DFT results

At the r²SCAN level, rhombohedral Fe4GeAs3 [R3] (remark: the magnetic order is undecided) shows a max. atomic moment of 2.84 μ_B, a volume magnetization μ0M of 1.06 T, a Fermi-level spin polarization magnitude of 19 % and an E(lowest non-FM order) − E(FM) of -50 meV per magnetic atom.